Formula; Symmetry; Method; Result
Hf2RhIn; P4/mmm; DFT (r2SCAN); "imaginary part of the interband dielectric function at 0.5 eV 41; imaginary part of the interband dielectric function at 0.75 eV 33; imaginary part of the interband dielectric function at 1 eV 36; imaginary part of the interband dielectric function at 1.25 eV 30; imaginary part of the interband dielectric function at 1.5 eV 22; imaginary part of the interband dielectric function at 2 eV 20"
La2IrGa2; C2/m; DFT (r2SCAN); "imaginary part of the interband dielectric function at 0.5 eV 80; imaginary part of the interband dielectric function at 0.75 eV 48; imaginary part of the interband dielectric function at 1 eV 31; imaginary part of the interband dielectric function at 1.25 eV 26; imaginary part of the interband dielectric function at 1.5 eV 21; imaginary part of the interband dielectric function at 2 eV 17"
ZnGaSn; I4mm, #107; DFT (r2SCAN); "imaginary part of the interband dielectric function at 3 eV 5.1; imaginary part of the interband dielectric function at 5 eV 1.2"
Na2Cu2ZrSe4; C2/m, #12; DFT (r2SCAN); "imaginary part of the interband dielectric function at 0.5 eV 1.0; imaginary part of the interband dielectric function at 0.75 eV 0.57; imaginary part of the interband dielectric function at 1 eV 1.5; imaginary part of the interband dielectric function at 1.25 eV 1.6; imaginary part of the interband dielectric function at 1.5 eV 3.2; imaginary part of the interband dielectric function at 2 eV 9.4"
ScAu8Zn4; I4/mmm, #139; DFT (r2SCAN); "imaginary part of the interband dielectric function at 0.5 eV 108; imaginary part of the interband dielectric function at 0.75 eV 63; imaginary part of the interband dielectric function at 1 eV 47; imaginary part of the interband dielectric function at 1.25 eV 40; imaginary part of the interband dielectric function at 1.5 eV 27; imaginary part of the interband dielectric function at 2 eV 15"
Pt2InBi; P-6m2; DFT (r2SCAN); "imaginary part of the interband dielectric function at 3 eV 14; imaginary part of the interband dielectric function at 5 eV 8.1"
Ti3TaRu2; P4/mmm, #123; DFT (r2SCAN); "imaginary part of the interband dielectric function at 0.5 eV 60; imaginary part of the interband dielectric function at 0.75 eV 33; imaginary part of the interband dielectric function at 1 eV 28; imaginary part of the interband dielectric function at 1.25 eV 29; imaginary part of the interband dielectric function at 1.5 eV 29; imaginary part of the interband dielectric function at 2 eV 34"
BaNiHfS3; Cmcm, #63; DFT (r2SCAN); "imaginary part of the interband dielectric function at 0.5 eV 3.4; imaginary part of the interband dielectric function at 0.75 eV 3.4; imaginary part of the interband dielectric function at 1 eV 4.8; imaginary part of the interband dielectric function at 1.25 eV 4.7; imaginary part of the interband dielectric function at 1.5 eV 4.0; imaginary part of the interband dielectric function at 2 eV 11"
Au5Zn4In; P4/mmm, #123; DFT (r2SCAN); "imaginary part of the interband dielectric function at 3 eV 6.0; imaginary part of the interband dielectric function at 5 eV 3.2"
La6Pd13Zn4; Im-3m, #229; DFT (r2SCAN); "imaginary part of the interband dielectric function at 0.5 eV 58; imaginary part of the interband dielectric function at 0.75 eV 44; imaginary part of the interband dielectric function at 1 eV 31; imaginary part of the interband dielectric function at 1.25 eV 31; imaginary part of the interband dielectric function at 1.5 eV 26; imaginary part of the interband dielectric function at 2 eV 17"
Ta5MnFe4; P4/mmm, #123; DFT (r2SCAN); "imaginary part of the interband dielectric function at 3 eV 23; imaginary part of the interband dielectric function at 5 eV 15"
CaPd6Zn5; Cmmm, #65; DFT (r2SCAN); "imaginary part of the interband dielectric function at 0.5 eV 59; imaginary part of the interband dielectric function at 0.75 eV 45; imaginary part of the interband dielectric function at 1 eV 28; imaginary part of the interband dielectric function at 1.25 eV 20; imaginary part of the interband dielectric function at 1.5 eV 17; imaginary part of the interband dielectric function at 2 eV 11"
ordered AgIn0.5Ga0.5; R3m, #160; DFT (r2SCAN); "imaginary part of the interband dielectric function at 3 eV 6.9; imaginary part of the interband dielectric function at 5 eV 3.0"
Sn3As2Te6; P-3, #147; r²SCAN+rVV10; "imaginary part of the interband dielectric function at 3 eV 20; imaginary part of the interband dielectric function at 5 eV 7.3"
La2Ir2Al3; C2/m, #12; DFT (r2SCAN); "imaginary part of the interband dielectric function at 0.5 eV 50; imaginary part of the interband dielectric function at 0.75 eV 43; imaginary part of the interband dielectric function at 1 eV 33; imaginary part of the interband dielectric function at 1.25 eV 26; imaginary part of the interband dielectric function at 1.5 eV 20; imaginary part of the interband dielectric function at 2 eV 14"
BaGa2Ge2; P-3m1, #164; DFT (r2SCAN); "imaginary part of the interband dielectric function at 3 eV 20; imaginary part of the interband dielectric function at 5 eV 8.6"
VFe8; I4/mmm, #139; DFT (r2SCAN); "imaginary part of the interband dielectric function at 0.5 eV 56; imaginary part of the interband dielectric function at 0.75 eV 34; imaginary part of the interband dielectric function at 1 eV 29; imaginary part of the interband dielectric function at 1.25 eV 27; imaginary part of the interband dielectric function at 1.5 eV 26; imaginary part of the interband dielectric function at 2 eV 23"
Mg2CrTiN4; P2/m, #10; DFT (r2SCAN); "imaginary part of the interband dielectric function at 0.5 eV 30; imaginary part of the interband dielectric function at 0.75 eV 17; imaginary part of the interband dielectric function at 1 eV 6.0; imaginary part of the interband dielectric function at 1.25 eV 2.5; imaginary part of the interband dielectric function at 1.5 eV 2.9; imaginary part of the interband dielectric function at 2 eV 2.4"
SrAuInGa2; Imm2, #44; DFT (r2SCAN); "imaginary part of the interband dielectric function at 3 eV 15; imaginary part of the interband dielectric function at 5 eV 4.4"
CaTaGe3; P63/mmc; DFT (r2SCAN); "imaginary part of the interband dielectric function at 3 eV 17; imaginary part of the interband dielectric function at 5 eV 7.6"
ScFeRuSi2; I-4m2, #119; DFT (r2SCAN); "imaginary part of the interband dielectric function at 0.5 eV 67; imaginary part of the interband dielectric function at 0.75 eV 43; imaginary part of the interband dielectric function at 1 eV 36; imaginary part of the interband dielectric function at 1.25 eV 33; imaginary part of the interband dielectric function at 1.5 eV 28; imaginary part of the interband dielectric function at 2 eV 19"
BaRh2Si; Pmmn, #59; DFT (r2SCAN); "imaginary part of the interband dielectric function at 0.5 eV 30; imaginary part of the interband dielectric function at 0.75 eV 30; imaginary part of the interband dielectric function at 1 eV 30; imaginary part of the interband dielectric function at 1.25 eV 25; imaginary part of the interband dielectric function at 1.5 eV 17; imaginary part of the interband dielectric function at 2 eV 18"
Y2Rh3Ge; R-3m, #166; DFT (r2SCAN); "imaginary part of the interband dielectric function at 3 eV 12; imaginary part of the interband dielectric function at 5 eV 7.7"
ordered Y3CTe1.5Se0.5; C2/m, #12; DFT (r2SCAN); "imaginary part of the interband dielectric function at 0.5 eV 6.4; imaginary part of the interband dielectric function at 0.75 eV 10; imaginary part of the interband dielectric function at 1 eV 6.4; imaginary part of the interband dielectric function at 1.25 eV 4.6; imaginary part of the interband dielectric function at 1.5 eV 2.9; imaginary part of the interband dielectric function at 2 eV 7.4"
CaAu3Sn; P4/nmm, #129; DFT (r2SCAN); "imaginary part of the interband dielectric function at 3 eV 7.1; imaginary part of the interband dielectric function at 5 eV 5.4"
TaCoRh; P6_3/mmc, #194; DFT (r2SCAN); "imaginary part of the interband dielectric function at 3 eV 24; imaginary part of the interband dielectric function at 5 eV 12"
SrPt2Sb2; P4/nmm, #129; DFT (r2SCAN); "imaginary part of the interband dielectric function at 3 eV 8.1; imaginary part of the interband dielectric function at 5 eV 7.8"
KCeCu2P2; P-3m1; DFT (r2SCAN); "imaginary part of the interband dielectric function at 3 eV 9.3; imaginary part of the interband dielectric function at 5 eV 5.9"
Ti4ON; I41md; DFT (r2SCAN); "imaginary part of the interband dielectric function at 3 eV 13; imaginary part of the interband dielectric function at 5 eV 7.9"
Ca3Ag2Si4; C2/m; DFT (r2SCAN); "imaginary part of the interband dielectric function at 3 eV 13; imaginary part of the interband dielectric function at 5 eV 6.5"
VMo2; I4/mmm, #139; DFT (r2SCAN); "imaginary part of the interband dielectric function at 0.5 eV 60; imaginary part of the interband dielectric function at 0.75 eV 38; imaginary part of the interband dielectric function at 1 eV 42; imaginary part of the interband dielectric function at 1.25 eV 39; imaginary part of the interband dielectric function at 1.5 eV 32; imaginary part of the interband dielectric function at 2 eV 27"
LaMg6Zn2; P4/mmm, #123; DFT (r2SCAN); "imaginary part of the interband dielectric function at 3 eV 6.2; imaginary part of the interband dielectric function at 5 eV 2.3"